{"compound": "triclinic C15H12N4O", "space_group": "P-1, No. 2", "method": "HSE06 hybrid DFT", "calculated min. direct gap [eV]": 3.21, "calculated electronic band gap E_g with SOC included [eV]": 3.21}
{"compound": "rhombohedral Ce7O12", "space_group": "R-3, No. 148", "method": "r²SCAN+U", "per-atom electron population of the occupied Ce(5d) states": 1.3, "Ce 5d-band center vs. E_F (occupied states) [eV]": -4.47, "per-atom electron population of the occupied Ce(4f) states": 1.0, "Ce 4f-band center vs. E_F (occupied states) [eV]": -1.28, "per-atom electron population of the occupied O(2p) states": 4.7, "O 2p-band center vs. E_F (occupied states) [eV]": -3.80}
{"compound": "cubic SnO2", "space_group": "Pa-3, No. 205", "system": "O_i defect", "method": "r²SCAN with HSE06 band edges", "(+1/0) level relative to the valence band maximum [eV]": 1.32, "donor ionization energy (+1/0) [eV]": 1.25}
{"compound": "tetragonal ordered Sn0.5Ge0.5O", "space_group": "P4/nmm, No. 129", "system": "under uniaxial strain of +2% in the [100] direction", "method": "rVV10", "lowest Γ-point phonon frequency excluding acoustic modes (imaginary reported as negative) [1/cm]": -99.67}
{"compound": "BaMo4O8(PO4)2", "space_group": "I-42m", "system": "F on O's site, site 8i at 0.14 0.14 0.22", "method": "r²SCAN with HSE06 band edges", "remark": "further charges may be stable", "no-phonon line energy for electron trapping by the defect in charge state +1 [eV]": 1.96, "Franck–Condon shift for electron capture at charge +1 [eV]": 0.75, "average phonon energy ⟨ħω⟩ for electron trapping at a defect of charge +1 [meV]": 83, "HR factor S, lower limit (e⁻ capture, charge state +1)": 9.0, "classical ΔE_b for nonradiative electron capture at charge +1 [eV]": 0.49, "luminescence band maximum for radiative capture of an electron by the defect with charge +1 [eV]": 1.21}
{"compound": "(101)-oriented chalcopyrite FeCuS2 surface", "system": "Cu-terminated, with S and Cu beneath, from the bulk band edges", "method": "HSE06 hybrid DFT", "surface ionisation energy [eV]": 6.36}
{"compound": "orthorhombic Ga3Mn5Ge2", "space_group": "Cmcm, No. 63", "method": "r2SCAN meta-GGA", "bulk modulus B_0 [GPa]": 62}
{"compound": "triclinic CoCl3F4", "space_group": "P-1, No. 2", "method": "HSE06 hybrid DFT", "largest unsigned sphere-projected magnetic moment among cobalt sites [Bohr magnetons]": 3.11, "largest unsigned sphere-projected magnetic moment among fluorine sites [Bohr magnetons]": 0.20, "largest unsigned sphere-projected magnetic moment among chlorine sites [Bohr magnetons]": 0.16}
{"compound": "monoclinic C14H14N2Na2O5", "space_group": "Pc, No. 7", "method": "r²SCAN+rVV10", "average Bader volume per Na atom [Å³]": 8.3, "average Bader volume per C atom [Å³]": 9.8, "average Bader volume per O atom [Å³]": 15.9, "average Bader volume per N atom [Å³]": 14.8, "average Bader volume per H atom [Å³]": 4.9}
{"compound": "triclinic Cd6Zn4SeSTe8", "space_group": "P1, No. 1", "method": "DFT (PBEsol)", "volume per atom [A^3/atom]": 29.9}
{"compound": "monoclinic Y2LaCs3S6", "space_group": "C2/m, No. 12", "system": "T = 600 K", "method": "r²SCAN+rVV10", "κ_ph ∥ a [W/mK]": 1.5, "κ_L,b [W/mK]": 1.4, "phonon thermal conductivity parallel to c [W/mK]": 1.1}
{"compound": "Y2SSe2", "space_group": "Immm", "system": "+1.5% biaxial strain in the (100) plane", "method": "DD-r²SCANH", "calculated minimum direct energy gap [eV]": 2.741}